Calculated properties

AuLi<sub>5</sub>Cl<sub>6</sub> (space group R3, #146) by DFT (PBE) → unit cell volume (hexagonal axes) 787.4 Å³, number of formula units Z 3
Ba2TcSe4 (space group I4/mmm) by DFT (PBEsol) → unit cell volume (Z = 2) 378.9 Å³
Li<sub>2</sub>PbO<sub>2</sub> (space group P-1, #2) by HSEsol → unit cell volume 263.2 Å³, number of atoms in the cell 20
Ba3SrF4Cl4 (space group I4mm) by SevenNet-l3i5+D3(BJ) (machine-learned potential) → unit cell volume 543.4 Å³, number of formula units Z 2, volume per atom 22.64 Å³
LaCo<sub>2</sub>BC (space group I4mm, #107) by DFT (PBEsol) → unit cell volume (10 atoms) 122.9 Å³
Na<sub>4</sub>MgO<sub>3</sub> (space group P-1, #2) by r2SCAN meta-GGA → unit cell volume (16 atoms) 222.7 Å³
fcc platinum by DFT (PBE) → unit cell volume 62.56 Å³, number of atoms in the cell 4
Tl2TeI6 (space group P21/c) by DFT-LDA → unit cell volume 658.6 Å³, number of formula units Z 2
YSc3P4 (space group Pm-3m) by DFT (PBEsol) → unit cell volume (8 atoms) 153.0 Å³
CaAu<sub>2</sub>Ge (space group Pnma, #62) by r2SCAN meta-GGA → unit cell volume (16 atoms) 322.9 Å³, volume per atom 20.18 Å³
ZnSe (space group P42/mnm) by r2SCAN0 → unit cell volume (8 atoms) 190.7 Å³
tetragonal strontium titanium oxide by MACE-MPA-0 (machine-learned potential) → unit cell volume 245.0 Å³, number of formula units Z 4, volume per atom 12.25 Å³
SrGa4 (space group Fmmm) by PET-MAD-S 1.6 (machine-learned potential) → unit cell volume 416.3 Å³, number of atoms in the cell 20
CaSc<sub>2</sub>AlO (space group P4/mmm, #123) by DFT-LDA → unit cell volume (Z = 1) 86.57 Å³, volume per atom 17.31 Å³
SrPd2SnP (space group Fmm2) by DFT (PBEsol) → unit cell volume 401.6 Å³, number of formula units Z 4
Sc2GeSe4 (space group P-1) by HSE06 hybrid DFT → unit cell volume (14 atoms) 339.9 Å³, volume per atom 24.28 Å³
CsAgF6 (space group R-3) by r2SCAN+rVV10 → unit cell volume (hexagonal axes) 397.9 Å³, number of atoms in the cell 24
NaFeS<sub>2</sub> (space group P4<sub>1</sub>2<sub>1</sub>2, #92) by DFT (PBEsol) → unit cell volume (Z = 4) 336.5 Å³, volume per atom 21.03 Å³
RbBa<sub>4</sub>TaNb<sub>12</sub>O<sub>22</sub> (space group I4mm, #107) by r2SCAN meta-GGA → unit cell volume 1098 Å³, number of atoms in the cell 80
BaAgBr<sub>6</sub> (space group R-3m, #166) by HSE06 hybrid DFT → unit cell volume (hexagonal axes) 780.5 Å³, number of atoms in the cell 24
Sn<sub>4</sub>SbP<sub>2</sub> (space group R-3m, #166) by r2SCAN meta-GGA → unit cell volume (hexagonal axes, Z = 3) 531.4 Å³
NbW2MoS8 (space group P3m1) by GFN1-xTB (tight binding) (remark: doubtful: it relaxed to a cell whose proportions differ from the given one's by over 8%) → unit cell volume (12 atoms) 204.0 Å³
CdZnTe2 (space group R3m) by Stillinger-Weber (force field) → unit cell volume (hexagonal axes) 744.6 Å³, number of formula units Z 6, volume per atom 31.02 Å³
TaPt<sub>3</sub> (space group Fm-3m, #225) by EAM (force field) → unit cell volume (Z = 4) 268.7 Å³